Ca5Ga2O3N2 (I4/mmm)
functional: DFT (r2SCAN)
volume of the conventional unit cell (Z = 2): 354.2 Å³

CoRu3Ni3 (Imm2)
functional: DFT (r2SCAN)
volume of the conventional unit cell (Z = 2): 168.4 Å³